We ran PET-OMat-S (machine-learned potential) on monoclinic AuHg₂GaSe₃S (Cm) and found that its conventional cell volume is 433.3 Å³ and its number of formula units Z is 2.